Computed values

Calculations on ordered ZnI₀.₅Br₁.₅ (Pmm2) with r2SCAN+rVV10 yield a computed band gap of 2.34 eV.
Measurements on Cu2InMn (Fm-3m) find a saturation magnetisation of 0.77 T (0 K). Calculations on Heusler Cu₂InMn with r2SCAN yield a magnetic polarization J of 0.80 T and a spin polarisation P(EF) of -23 %.